Compound	Symmetry	System	Method	Remark	Result
hexagonal LaSeF(0001) grown on rhombohedral Al2O3(0001)	-	-	r2SCAN+rVV10 with HSE06 band edges	-	valence offset (film less substrate) 2.27 eV; conduction offset (film less substrate) -3.48 eV
HfTiGe	I4/mmm	-	r2SCAN meta-GGA	-	resistivity times mean free path along worst axis 40.3 ×10⁻¹⁶ Ω m²
CaGe	Cmcm	-	Meep, on r2SCAN	-	wire grid's extinction ratio at 365 nm 33.0 dB; wire grid's transmittance at 365 nm 64 %
Ba3Nd2Ag2O5Te2	Cmc21	-	r2SCAN meta-GGA	4f moments left out	net moment 0.00 μB/atom
AgMgPt2O6	Cmmm	-	r2SCAN meta-GGA	-	mean Bader charge (Ag) 0.96 e; mean Bader charge (Mg) 1.77 e; mean Bader charge (Pt) 1.60 e; mean Bader charge (O) -0.99 e
VCoRuRh	Pmmm	-	r2SCAN meta-GGA	-	reflectance (450 nm) 70 %; reflectance (550 nm) 71 %; reflectance (633 nm) 71 %; reflectance (650 nm) 71 %
Y5Ir2Sn	I4/mcm	-	r2SCAN meta-GGA	-	nearest neighbours (Y–Ir) 2.86 Å; nearest neighbours (Y–Sn) 3.31 Å
V4Cr	R-3m	-	r2SCAN meta-GGA	-	calculated band gap 0.00 eV
GaAlO3	R32	-	r2SCAN meta-GGA	-	bulk modulus 246 GPa
Sr3VN3	Cmcm	at 600 kelvin	r2SCAN meta-GGA	-	lattice thermal conductivity 2.1 W/(m K); isotopically pure lattice thermal conductivity 2.1 W/(m K); lattice thermal conductivity in 100 nm grains 1.5 W/(m K); lattice thermal diffusivity 1.0 mm²/s; isochoric heat capacity 2.11 MJ/(m³ K); heat capacity weighted anharmonic linewidth percent of frequency 6.3
Sc2WC2	C2/c	-	r2SCAN meta-GGA	-	states at the Fermi level 0.39 per eV per atom
MoNi6Sb	Pmm2	-	r2SCAN meta-GGA	-	electrons per atom (filled shells, Mo 4d) 5.4; band centre from the Fermi level (filled shells, Mo 4d) -3.17 eV; electrons per atom (filled shells, Ni 3d) 8.9; band centre from the Fermi level (filled shells, Ni 3d) -2.13 eV; electrons per atom (filled shells, Sb 5s) 1.5; band centre from the Fermi level (filled shells, Sb 5s) -11.33 eV
Ti2Co3Ge2	R3m	-	r2SCAN meta-GGA	-	calculated band gap 0.00 eV
K4Be3O5	C2/c	-	r2SCAN meta-GGA	-	shear modulus 27.5 GPa; Young's modulus 70.2 GPa; Poisson ratio 0.28; density 2.49 g/cm³; hydrostatic bulk modulus 47.6 GPa; universal anisotropy index 2.3
Ba3Nb2O2(PO4)4	P-1	K dopant on a Ba site (K_Ba), Wyck. 2i, x/a = 0.51, y/b = 0.77, z/c = 0.41	HSE06 hybrid DFT	further charges may be stable	transition level above valence band (0/-1) 0.75 eV; transition level below conduction band (0/-1) 4.15 eV
Ba2(Se2O5)(SeO3)	P-1	-	r2SCAN meta-GGA	-	energy above hull 31 meV/atom; cohesive energy 4.39 eV/atom; density 4.25 g/cm³